Computed values

Formula; Space group; Theory; Result
Tl2Cs3Br5Cl2; I4/mmm, no. 139; r2SCAN+rVV10; "Bader partial charge averaged over Cs sites 0.88 e; Bader partial charge averaged over Tl sites 0.91 e; Bader partial charge averaged over Br sites -0.59 e; Bader partial charge averaged over Cl sites -0.75 e"
Ti5Fe7O18; P1, no. 1; r2SCAN+U; "Bader partial charge averaged over Fe sites 1.62 e; Bader partial charge averaged over Ti sites 2.35 e; Bader partial charge averaged over O sites -1.28 e"
Ir2Y5; C2/c, no. 15; r2SCAN meta-GGA; "Bader partial charge averaged over Y sites 1.27 e; Bader partial charge averaged over Ir sites -3.18 e"
La6MgGa; I4/mmm; r2SCAN meta-GGA; "Bader partial charge averaged over La sites 0.35 e; Bader partial charge averaged over Mg sites -0.43 e; Bader partial charge averaged over Ga sites -1.67 e"